Simulation summary

1. GaTi<sub>4</sub>C<sub>2</sub>Se (#187): r2SCAN meta-GGA density of states at the Fermi level 0.26 per eV per atom
2. Al<sub>3</sub>FeZr (#62): r2SCAN meta-GGA density of states at the Fermi level 0.40 per eV per atom
3. Ag<sub>4</sub>Pt<sub>7</sub> (#12): r2SCAN meta-GGA density of states at the Fermi level 0.74 per eV per atom
4. AlTiCu<sub>2</sub> (#194): r2SCAN meta-GGA density of states at the Fermi level 0.39 per eV per atom
5. Al<sub>12</sub>Pt<sub>6</sub>Ba (#166): r2SCAN meta-GGA density of states at the Fermi level 0.18 per eV per atom
6. Fe<sub>6</sub>Co<sub>2</sub>CaSr<sub>7</sub>O<sub>24</sub> (#38): r2SCAN+U density of states at the Fermi level 0.11 per eV per atom
7. DyRu4B4 (I41/acd): r2SCAN meta-GGA density of states at the Fermi level 0.77 per eV per atom
8. Bi<sub>2</sub>PtY<sub>6</sub> (#189): r2SCAN+rVV10 density of states at the Fermi level 0.55 per eV per atom